Ti2TaO6 in C2/m by r2SCAN+U => C44 173 GPa, C55 191 GPa, C66 126 GPa, C15 -12.9 GPa, C25 0.2 GPa, C35 11.6 GPa
LiSr2CuO4 in P4/mmm, on the lattice of LiSr2AgO4 by HSE03+SOC => softest optical mode frequency at q = 0 (negative if unstable) -75.58 cm⁻¹